{"compound": "AgMg₂InTe₄", "space_group": "I-42m, no. 121", "system": "free carriers (electrons)", "method": "HSE06 + spin-orbit coupling", "Seebeck coefficient (1e+18 cm⁻³ doping, 300 K) [μV/K]": -262, "Seebeck coefficient (1e+19 cm⁻³ doping, 300 K) [μV/K]": -100, "Seebeck coefficient (1e+20 cm⁻³ doping, 300 K) [μV/K]": -57}
{"compound": "Sc₆Ni₁₈Ge₁₁", "space_group": "Immm, no. 71", "method": "r²SCAN", "ΔH_f [eV/atom]": -0.58}